First-principles data

Compound  Symmetry  Method  Remark  Result
TiV(BO₃)₂  R3̄, #148  r²SCAN  -  cell volume (hexagonal axes) 275.4 Å³; number of formula units Z 3
SrGe₂BrCl₅  Cm, #8  SCAN+rVV10  -  cell volume (Z = 2) 488.9 Å³
BaAg₂SiTe₄  I222, #23  r²SCAN  -  cell volume (Z = 2) 521.9 Å³
Bi3FeMo2O12  C2/c  HSE06+D3  D3 may have made this false  cell volume (Z = 4) 965.5 Å³
Sr₂PtH₄  I4/mmm, #139  B3PW91  -  cell volume (14 atoms) 208.4 Å³
antifluorite K₂S  -  PET-OMat-S (machine-learned potential)  -  cell volume (Z = 4) 416.8 Å³; volume per atom 34.74 Å³
alpha-GeTe  R3m  r²SCAN  -  cell volume (hexagonal axes) 166.0 Å³; number of formula units Z 3; volume per atom 27.67 Å³
Ni2ZnTi  Fm-3m  r²SCAN  -  cell volume 196.3 Å³; number of formula units Z 4; volume per atom 12.27 Å³
β-PtI₂  -  MACE-MPA-0+D3(BJ) (machine-learned potential)  -  cell volume 370.1 Å³; number of formula units Z 4
TiNbO₄  P4̄m2, #115  LDA  -  cell volume 58.39 Å³; number of formula units Z 1; volume per atom 9.732 Å³
bcc Ag  -  PET-MAD-S 1.6 (machine-learned potential)  -  cell volume 35.10 Å³; number of atoms in the cell 2
TiAl4  I4/m  LDA  -  cell volume (10 atoms) 154.8 Å³